Simulation summary

1. tetragonal ZnSb<sub>2</sub>O<sub>6</sub>(100)/tetragonal TeO<sub>2</sub>(101) heterojunction: r2SCAN+rVV10 with HSE06 band edges valence offset (film less substrate) -1.82 eV, conduction offset (film less substrate) -3.14 eV
2. Pnma MoO3(100) on R3m MoS2(0001): r2SCAN+rVV10 with HSE06 band edges valence offset (film less substrate) -2.35 eV, conduction offset (film less substrate) -0.562 eV
3. tetragonal MgF<sub>2</sub>(100)/tetragonal PrOCl(001) heterojunction: r2SCAN+rVV10 with HSE06 band edges (remark: 4f levels left out) valence offset (film less substrate) -3.35 eV, conduction offset (film less substrate) 0.39 eV
4. Pnma GdAlO3(001) on Pnma NdGaO3(100): r2SCAN+rVV10 with HSE06 band edges (remark: 4f levels left out) valence offset (film less substrate) 0.185 eV, conduction offset (film less substrate) 1.35 eV